compound & space group & functional & heat capacity at 50 K and constant volume [J/(mol K)] & heat capacity at 100 K and constant volume [J/(mol K)] & heat capacity at 200 K and constant volume [J/(mol K)] & heat capacity at 298 K and constant volume [J/(mol K)] & heat capacity at 600 K and constant volume [J/(mol K)] & heat capacity at 1000 K and constant volume [J/(mol K)] \\
\hline
tetragonal CuCoAlO₄ & P4₁22 & r²SCAN+U & 8.4 & 36.4 & 93.1 & 126.7 & 159.6 & 169.4 \\